DFT results

r2SCAN predicts that GaMo3N5 (Cm) (remark: the magnetic order is undecided) has a maximum atomic magnetic moment μ_max of 0.33 μB, a spontaneous magnetization of 0.06 T, an absolute DOS spin polarization at E_F of 78 % and an energy gain of the FM state over the most stable alternative spin configuration of 3 meV per magnetic atom.

r2SCAN predicts that AuNb2 (No. 139) has a V_zz(Nb) of -1.98 ×10²¹ V/m², an asymmetry parameter of the electric field gradient at Nb of 0.00, an unsigned quadrupole coupling constant (QCC) of Nb of 15.3 MHz and a position of the highest-frequency peak in the niobium NQR spectrum of 2.55 MHz.